DFT results

At the DFT (r2SCAN) level, Bi4ZnMgSe8 (R3m) shows an enthalpy of formation of -0.52 eV/atom. At the DFT (r2SCAN) level, Mg2Ru3Ga5 (C2/c) shows a mean atoms-in-molecules (AIM) charge on Mg of 1.58 e, a mean atoms-in-molecules (AIM) charge on Ru of -1.10 e and a mean atoms-in-molecules (AIM) charge on Ga of 0.03 e.